DFT results

Calculations on 2H-gallium(III) arsenide with SevenNet-0 (machine-learned potential) yield a unit cell volume of 95.22 Å³ and a number of atoms in the cell of 4. Calculations on Zr3CN2 in I4/mmm with rev-vdW-DF2 yield a unit cell volume of 147.8 Å³ and a number of atoms in the cell of 12. Calculations on Y2ZnSi3 in Imm2 with r2SCAN yield a unit cell volume (12 atoms) of 229.6 Å³ and a volume per atom of 19.13 Å³. Calculations on Na4TiSe4 in P-421c with HSEsol yield a unit cell volume of 458.6 Å³ and a number of formula units Z of 2. Calculations on AuInMoS4 in P21 with r²SCAN+rVV10 yield a unit cell volume of 630.8 Å³ and a number of atoms in the cell of 28. Calculations on Zr4Pt2NiPd in Pm with HSE06 yield a unit cell volume (8 atoms) of 147.1 Å³. Calculations on CoZn2 in P-3m1 with HSE06 yield a unit cell volume (Z = 1) of 41.58 Å³. Calculations on ReO3Br in Pmn21 with r²SCAN+rVV10 yield a unit cell volume of 200.4 Å³ and a number of atoms in the cell of 10. Calculations on MgBr2 in P-3m1 with r2SCAN yield a unit cell volume (3 atoms) of 84.00 Å³. Calculations on beta-gallium(II) telluride with LDA yield a unit cell volume (8 atoms) of 234.7 Å³. Calculations on Sc3Co in Immm with r2SCAN yield a unit cell volume (8 atoms) of 159.7 Å³. With r2SCAN, we obtain for YPa3N4 in P4/nmm a unit cell volume of 239.7 Å³, a number of atoms in the cell of 16 and a volume per atom of 14.98 Å³. With PBEsol, we obtain for Zn2P2O7 (zinc diphosphate) in P21/c a unit cell volume (Z = 2) of 242.8 Å³. Calculations on NiGe53 in F-43m with r2SCAN yield a unit cell volume (216 atoms) of 4901 Å³. Calculations on In2O3 in Pnma with PBE yield a unit cell volume (20 atoms) of 255.0 Å³. With r²SCAN-L, we obtain for ScB12 (scandium dodecaboride) in Fm-3m a unit cell volume (52 atoms) of 404.7 Å³. With revTPSS, we obtain for CaCu5-type LaCo5 in P6/mmm a unit cell volume (6 atoms) of 83.58 Å³. With r2SCAN, we obtain for MoP (molybdenum phosphide) in P63/mmc a unit cell volume of 57.85 Å³ and a number of atoms in the cell of 4. Calculations on Cs2RbCrF6 in Fm-3m with HSEsol yield a unit cell volume (Z = 4) of 751.2 Å³ and a volume per atom of 18.78 Å³. Calculations on Li2ZnSiTe4 in I-42m with r2SCAN yield a unit cell volume (16 atoms) of 462.6 Å³. Calculations on HfZr4TaN6 in P3m1 with LDA yield a unit cell volume of 135.3 Å³, a number of formula units Z of 1 and a volume per atom of 11.28 Å³. Calculations on CsScSe2 in C2/c with PBEsol yield a unit cell volume of 598.5 Å³ and a number of atoms in the cell of 16. With GFN1-xTB (tight binding), we obtain for W4S3Se5 in Cm a unit cell volume of 433.1 Å³ and a number of atoms in the cell of 24. With PBEsol, we obtain for MgCdZn3O5 in Imm2 a unit cell volume of 251.1 Å³ and a number of atoms in the cell of 20.